Calculated properties

When the titanium carbide Ti$_{4}$C [R$\bar{3}$m, rhombohedral] is calculated with r2SCAN, the mean Bader charge (Ti) is 0.51 e and the mean Bader charge (C) is -2.05 e.
We ran r2SCAN+rVV10 on In3 Sb1 Te6 [P2$_{1}$/m, monoclinic] and found that its mean Bader charge (In) is 0.84 e, its mean Bader charge (Sb) is 0.55 e and its mean Bader charge (Te) is -0.51 e.